Cu₃Ir₃Pt₂ (space group No. 187); DFT (r2SCAN); formation energy 0.0 eV/atom
BF₄H₄N (space group No. 216); r2SCAN+rVV10; formation energy -1.8 eV/atom
C₂Ge₂Si₃Sn (space group No. 8); DFT-PBEsol; formation energy 0.4 eV/atom
MgAl2O4 spinel (space group Fd-3m); r2SCAN+rVV10; formation energy -3.3 eV/atom [observed: formation enthalpy = -2299.9 kJ/mol (spinel)]
Br₃GaSi (space group No. 10); r2SCAN+rVV10; formation energy -0.7 eV/atom
SrCaTiO4 (space group Cmcm); DFT (r2SCAN); formation energy -3.3 eV/atom
O₃PdSr₂ (space group No. 71); DFT-PBE (remark: doubtful: it includes the strain energy of another functional's geometry); formation energy -2.0 eV/atom
CsNaS (space group No. 129); hybrid DFT (HSE06); formation energy -1.2 eV/atom
wurtzite cadmium selenide; PET-OMAD-S (machine-learned potential); formation energy -0.6 eV/atom [observed: formation enthalpy = -142.3 kJ/mol (α, 298.15 K, third law evaluation, transpiration vapour pressure)]
CuNd₃S₇Sn (space group No. 173); DFT (r2SCAN); formation energy -1.7 eV/atom
YNi₂B₂C (yttrium nickel borocarbide) (space group No. 139); DFT-PBE (remark: doubtful: it includes the strain energy of another functional's geometry); formation energy -0.5 eV/atom
C₃TaZr₂ (space group No. 164); rev-vdW-DF2; formation energy -1.0 eV/atom
B2 TiZn (space group Pm-3m); DFT-PBE; formation energy -0.2 eV/atom
F₆K₂V (space group No. 12); r2SCAN+U; formation energy -3.2 eV/atom
Fe₂MnO₆ (space group No. 149); r2SCAN+U; formation energy -1.4 eV/atom
cubic BAs (space group F-43m); DFT-PBE; formation energy 0.0 eV/atom
Cu₃Li₃Mn₂O₁₀ (space group No. 12); r2SCAN+U; formation energy -1.5 eV/atom
Dy2HgSn2 (space group P4/mbm); DFT (r2SCAN); formation energy -0.6 eV/atom
Br₆MnNaW (space group No. 149); r2SCAN+U; formation energy -1.1 eV/atom
NaAgWSe4 (space group I222); rev-vdW-DF2; formation energy -0.4 eV/atom
Cl₂F₂HgK₂ (space group No. 139); rev-vdW-DF2; formation energy -1.9 eV/atom
La2CoCrO6 (space group P-1); r2SCAN+U; formation energy -2.8 eV/atom
hexagonal lanthanum oxide (space group No. 164); DFT-PBE; formation energy -3.3 eV/atom [observed: formation enthalpy = -430.5 kcal/mol (298 K)]
LiNbO3-type magnesium titanate; r2SCAN+rVV10; formation energy -3.3 eV/atom [observed: MgTiO3 (R-3): formation enthalpy = -1571.8 kJ/mol (298 K)]
As₄CaFe₄Sr (space group No. 65); revTPSS (remark: doubtful: it includes the strain energy of another functional's geometry); formation energy -0.5 eV/atom
CaSi₃Th (space group No. 63); r2SCAN+rVV10; formation energy -0.6 eV/atom
AlRh₃Y (space group No. 221); MS2; formation energy -0.3 eV/atom
ScSn (space group No. 141); DFT (r2SCAN); formation energy -0.6 eV/atom
CCaP₂ (space group No. 166); PET-OMat-S (machine-learned potential); formation energy -0.1 eV/atom
La₃LiS₇Sn (space group No. 173); r2SCANh; formation energy -2.0 eV/atom
ClI₇Nb₂ (space group No. 9); r2SCAN+D4; formation energy -0.7 eV/atom
ClF₂NO (space group No. 11); HSE06+D3; formation energy -0.4 eV/atom